GaMg3Sr (space group P21/m) / DFT (r2SCAN) / theoretical energy band gap: 0.00 eV
K2NiF4-type TiSr2O4 / DFT (r2SCAN) / strontium electric field gradient (Vzz): -3.94 ×10²¹ V/m² / ηQ(Sr): 0.00 / abs(CQ) for Sr: 29.1 MHz / highest zero-field quadrupole resonance frequency of the Sr nuclei: 4.85 MHz / titanium electric field gradient (Vzz): -0.41 ×10²¹ V/m² / ηQ(Ti): 0.00
UAs2 (space group P4/nmm) / DFT (r2SCAN) / highest spin moment in any atom-centred sphere: 1.91 μ_B; vs experiment: ordered moment = 1.61 μB (for U, neutron diffraction)
Al2In3P4As (010) (space group Imm2), film thickness 4.1 Å / DFT (r2SCAN) (remark: doubtful: it includes the strain energy of another functional's geometry) / surface energy: 0.65 J m⁻²
Ga4AgRh5 (space group P4/mmm) / DFT (r2SCAN) / bare Drude plasma energy: 4.37 eV / smallest principal Drude plasma energy ħω_p: 3.47 eV / lowest plasmon energy: 13.34 eV / solar absorptance of an opaque sample: 44 % / visible light transmission (VLT) through a 10 nm film: 27 % / spectral width of the hyperbolic regime: 0.00 eV
AlIn6P7 (space group Cm), neutral In monovacancy (site 3 of 3), periodic cell with 28 atoms / DFT (r2SCAN) / average outward breathing displacement of the defect's nearest neighbours: -0.227 Å / largest host-atom relaxation distance: 0.296 Å
InAgSeTe (space group Cc) / hybrid DFT (HSE06) / heat of formation: -0.48 eV per atom
KLaGeS4 (space group P21), holes / HSE06 + SOC / maximum S²σ/τ at room temperature: 11 ×10¹⁰ W/(m K² s) / maximum S²σ/τ at 600 K: 20 ×10¹⁰ W/(m K² s) / maximum S²σ/τ at 900 K: 25 ×10¹⁰ W/(m K² s)